Computed values

When Rb$_3$Na$_3$MnBr$_8$ (R$\bar{3}$m) is calculated with r²SCAN+U+rVV10, the energy above the ground-state hull is 43 meV per atom and the mass density is 3.42 g/cm3.
When SrMg$_{14}$NiO$_{16}$ (Pmmm) is calculated with r²SCAN+U, the energy above the ground-state hull is 98 meV per atom and the mass density is 3.89 g/cm3.
We ran r²SCAN+rVV10 on Ba$_8$P$_5$H (I$\bar{4}$) and found that its energy above the ground-state hull is 7 meV per atom, its E$_{coh}$ is 3.91 eV/atom and its mass density is 4.58 g/cm3.
When FrSn$_5$Cl$_{11}$ (C2/m) is calculated with r²SCAN+rVV10, the energy above the ground-state hull is 61 meV per atom, the mass density is 3.95 g/cm3 and the formation energy per atom including spin-orbit coupling is -1.292 eV/atom.